Li2InSbI6 in No. 148 was studied in r²SCAN+rVV10, where its highest pure quadrupole resonance frequency of iodine equals 176 MHz.
Within r²SCAN+rVV10, PbSn3Cl8 in No. 221 is found to have a highest pure quadrupole resonance frequency of chlorine of 0.678 MHz.
Within r²SCAN+rVV10, Cs2AgLuCl6 in No. 225 is found to have a highest pure quadrupole resonance frequency of chlorine of 6.37 MHz.